Simulation summary

We ran r²SCAN on Mg3Ag4 in I4/mmm, no. 139 and found that its cell volume V is 249.5 Å³ and its number of formula units Z is 2. When Lu5Sb2Te2 in I4/mmm, no. 139 is calculated with r²SCAN+rVV10, the volume of the conventional unit cell is 966.6 Å³, the number of formula units Z is 4 and the volume per atom is 26.85 Å³. We ran r²SCAN on Pr2CoAlO6 in R-3, no. 148 and found that its unit cell volume (hexagonal axes) is 322.8 Å³ and its number of atoms in the cell is 30. When BaCdS2 in Pnma, no. 62 is calculated with r²SCAN, the unit cell volume (16 atoms) is 437.1 Å³. We ran WC on B1 PbSe and found that its volume of the unit cell (8 atoms) is 226.5 Å³ and its volume per atom is 28.32 Å³. We ran r²SCAN+rVV10 on Bi5Ru2O12 in C2/m, no. 12 and found that its cell volume V is 541.1 Å³ and its number of formula units Z is 2. We ran PET-MAD-S 1.6 (machine-learned potential) on Li2Si2O5 in Ccc2, no. 37 and found that its unit-cell volume is 405.0 Å³ and its number of atoms in the cell is 36. We ran r²SCAN on RhCu4Al5 in P4/m and found that its volume of the unit cell is 129.7 Å³ and its number of atoms in the cell is 10. We ran PBE on Cu2InGaTe4 in I-4 and found that its unit cell volume is 488.3 Å³ and its number of formula units Z is 2. We ran PBEsol on Ba4HfZrPb2O12 in I4/mmm, no. 139 and found that its cell volume V (40 atoms) is 603.6 Å³ and its volume per atom is 15.09 Å³. We ran MEAM (force field) on TiNi3 in P21/m, no. 11 and found that its conventional cell volume is 193.3 Å³, its number of formula units Z is 4 and its volume per atom is 12.08 Å³. We ran PBEsol on Au3Ag2In2Bi3 in C2/m, no. 12 and found that its unit cell volume (20 atoms) is 473.2 Å³. When ScPdSn in P-62c, no. 190 is calculated with r²SCAN, the volume of the conventional unit cell (18 atoms) is 349.4 Å³. When Mg2Zn4Se4STe in P1, no. 1 is calculated with r²SCAN, the conventional cell volume (12 atoms) is 291.4 Å³ and the volume per atom is 24.28 Å³. When Y2ZrPt2 in P4/mbm, no. 127 is calculated with r²SCAN, the conventional cell volume (10 atoms) is 226.7 Å³ and the volume per atom is 22.67 Å³. When Cu2IrOsO6 in R-3 is calculated with SevenNet-0 (machine-learned potential), the volume of the conventional unit cell (hexagonal axes) is 320.4 Å³ and the number of formula units Z is 3. We ran r²SCAN on elpasolite Cs2NaYCl6 and found that its volume of the unit cell is 1238 Å³ and its number of formula units Z is 4. When 2H-MoSSe in P63mc is calculated with GFN1-xTB (tight binding) (remark: doubtful: it relaxed to a cell whose proportions differ from the given one's by over 8%), the unit cell volume is 113.4 Å³ and the number of formula units Z is 2. When Sn4Ge2Se3Te3 in P2/m is calculated with LDA, the volume of the conventional unit cell is 316.0 Å³, the number of formula units Z is 1 and the volume per atom is 26.33 Å³. When Ni3Fe2TeO9 in P63cm, no. 185 is calculated with r²SCAN, the conventional cell volume (30 atoms) is 305.7 Å³. When TlYS2 in R-3m, no. 166 is calculated with r²SCAN+rVV10, the unit cell volume (hexagonal axes, Z = 3) is 309.1 Å³. When VNi2Si2 in Immm, no. 71 is calculated with r²SCAN, the unit cell volume is 122.7 Å³, the number of formula units Z is 2 and the volume per atom is 12.27 Å³. When SrAgBi in P63/mmc is calculated with PET-MAD-S 1.6 (machine-learned potential), the unit cell volume (Z = 2) is 181.0 Å³. When MnAu7 in I4/mmm is calculated with PBEsol, the unit cell volume is 268.4 Å³ and the number of atoms in the cell is 16. We ran HSE06 on SrCO3 in R3m and found that its unit cell volume (hexagonal axes) is 197.1 Å³, its number of atoms in the cell is 15 and its volume per atom is 13.14 Å³. When Fe3Al2Pb in P-6m2 is calculated with HSE06, the unit cell volume (Z = 1) is 104.4 Å³ and the volume per atom is 17.40 Å³. When Zr2FeCo in P4/mmm, no. 123 is calculated with MACE-MPA-0 (machine-learned potential), the cell volume V (Z = 1) is 64.59 Å³ and the volume per atom is 16.15 Å³. When La6Pd16Al7 in Fm-3m, no. 225 is calculated with r²SCAN, the volume of the unit cell is 2152 Å³ and the number of atoms in the cell is 116. When Na5Co2F12 in P-1, no. 2 is calculated with r²SCAN+U, the cell volume (19 atoms) is 239.2 Å³. When Sr2PbHfO6 in P4/mmm, no. 123 is calculated with r²SCAN, the volume of the unit cell (10 atoms) is 145.7 Å³. We ran r²SCAN on BaAl4 in I4/mmm, no. 139 and found that its cell volume (Z = 2) is 236.3 Å³. We ran SG4 on Hf3As4 in I-43d, no. 220 and found that its unit cell volume is 515.1 Å³ and its number of atoms in the cell is 28.